Computed values

r2SCAN meta-GGA predicts that Mg4AgAl in I422 has an EFG V$_{zz}$ (Al) of -0.63 ×10²¹ V/m², an electric field gradient asymmetry η at the aluminum nucleus of 0.00, an abs(C$_{Q}$) for Al of 2.23 MHz and a highest pure quadrupole resonance frequency of aluminum of 0.668 MHz.
r2SCAN meta-GGA gives BaSrSi in Pnma an EFG V$_{zz}$ (Ba) of 5.34 ×10²¹ V/m², an electric field gradient asymmetry η at the barium nucleus of 0.97, an abs(C$_{Q}$) for Ba of 30.5 MHz, a highest pure quadrupole resonance frequency of barium of 17.5 MHz, an EFG V$_{zz}$ (Sr) of 3.21 ×10²¹ V/m² and an electric field gradient asymmetry η at the strontium nucleus of 0.05.
r2SCAN+rVV10 gives Ba6Au2Ga in Fmmm an EFG V$_{zz}$ (Ga) of 0.88 ×10²¹ V/m², an electric field gradient asymmetry η at the gallium nucleus of 0.26, an abs(C$_{Q}$) for Ga of 3.63 MHz and a highest pure quadrupole resonance frequency of gallium of 1.84 MHz.
r2SCAN meta-GGA gives Mg3V2O8 in Cmce an EFG V$_{zz}$ (V) of -0.83 ×10²¹ V/m², an electric field gradient asymmetry η at the vanadium nucleus of 0.95, an abs(C$_{Q}$) for V of 1.04 MHz and a highest pure quadrupole resonance frequency of vanadium of 0.202 MHz.
r2SCAN meta-GGA gives Ca2Ga2GeO7 in P21 an EFG V$_{zz}$ (Ge) of -8.10 ×10²¹ V/m², an electric field gradient asymmetry η at the germanium nucleus of 0.16, an abs(C$_{Q}$) for Ge of 38.4 MHz and a highest pure quadrupole resonance frequency of germanium of 6.38 MHz.
r2SCAN meta-GGA predicts that CrCo5 in C2/m has an EFG V$_{zz}$ (Cr) of -0.64 ×10²¹ V/m², an electric field gradient asymmetry η at the chromium nucleus of 0.57, an abs(C$_{Q}$) for Cr of 2.33 MHz and a highest pure quadrupole resonance frequency of chromium of 1.23 MHz.
r2SCAN meta-GGA predicts that NpPaK$_{2}$O$_{6}$ in #225 has an EFG V$_{zz}$ (K) of 0.074 ×10²¹ V/m², an electric field gradient asymmetry η at the potassium nucleus of 0.00, an abs(C$_{Q}$) for K of 0.108 MHz, a highest pure quadrupole resonance frequency of potassium of 0.054 MHz, an EFG V$_{zz}$ (O) of 1.31 ×10²¹ V/m² and an electric field gradient asymmetry η at the oxygen nucleus of 0.54.
r2SCAN meta-GGA gives In$_{8}$AgSr$_{2}$ in #123 an EFG V$_{zz}$ (Sr) of 0.37 ×10²¹ V/m², an electric field gradient asymmetry η at the strontium nucleus of 0.00, an abs(C$_{Q}$) for Sr of 2.70 MHz and a highest pure quadrupole resonance frequency of strontium of 0.450 MHz.
r2SCAN meta-GGA gives Sn$_{6}$PdSr in #38 an EFG V$_{zz}$ (Sr) of -1.13 ×10²¹ V/m², an electric field gradient asymmetry η at the strontium nucleus of 0.25, an abs(C$_{Q}$) for Sr of 8.35 MHz, a highest pure quadrupole resonance frequency of strontium of 1.39 MHz, an EFG V$_{zz}$ (Pd) of -1.72 ×10²¹ V/m² and an electric field gradient asymmetry η at the palladium nucleus of 0.77.
r2SCAN meta-GGA predicts that TlSc$_{3}$B in #221 has an EFG V$_{zz}$ (Sc) of -10.4 ×10²¹ V/m², an electric field gradient asymmetry η at the scandium nucleus of 0.00, an abs(C$_{Q}$) for Sc of 55.3 MHz, a highest pure quadrupole resonance frequency of scandium of 11.9 MHz, an EFG V$_{zz}$ (Tl) of 0.00 ×10²¹ V/m² and an EFG V$_{zz}$ (B) of 0.00 ×10²¹ V/m².
r2SCAN meta-GGA predicts that Os$_{2}$YbP$_{2}$ in #139 has an EFG V$_{zz}$ (P) of 3.33 ×10²¹ V/m² and an electric field gradient asymmetry η at the phosphorus nucleus of 0.00.
r2SCAN meta-GGA predicts that ordered Y$_{2}$PSe$_{0.5}$S$_{0.5}$ in #10 has an EFG V$_{zz}$ (Se) of -1.05 ×10²¹ V/m², an electric field gradient asymmetry η at the selenium nucleus of 0.77, an EFG V$_{zz}$ (S) of -0.33 ×10²¹ V/m², an electric field gradient asymmetry η at the sulfur nucleus of 0.93, an abs(C$_{Q}$) for S of 0.554 MHz and a highest pure quadrupole resonance frequency of sulfur of 0.314 MHz.